{"formula": "cubic zinc lead selenide (ZnPb₃Se₄)", "sg": "Pm3̄m", "xc": "LDA", "unit-cell volume [Å³]": 200.4, "number of atoms in the cell": 8}
{"formula": "NiZrO3", "sg": "R-3", "xc": "MACE-MPA-0 (machine-learned potential)", "unit-cell volume (hexagonal axes, 30 atoms) [Å³]": 354.7}